## orthorhombic ScGaS3 in Cmc21, temperature: 300, mass of: Ga, mass: 114.8
Boltzmann equation in r²SCAN+rVV10, with Ga's mass set to 114.8 results
share of κ_lat due to interband phonon tunnelling at 300 K (r2SCAN, Boltzmann equation, mass substitution on one element): 1.61 %
Γ_4ph/Γ_total of heat-carrying phonons at 300 K (r2SCAN, BTE, mass of one element changed): 6.9 %
mean free path Λ50 at which the normalized cumulative κ_lat reaches 0.5 (r²SCAN BTE, one element's mass modified, T = 300 K): 103.4 nm
r2SCAN phonon thermal conductivity in the a direction at 300 K from Boltzmann transport theory with one element's mass artificially altered: 12.48 W/(m K)
phonon thermal conductivity along the b axis at T = 300 K from r²SCAN Boltzmann transport calculations with the mass of one atomic species modified: 1.54 W/(m K)
κph ∥ c (300 K, phonon BTE, DFT-r2SCAN, modified mass for one element): 8.13 W/(m K)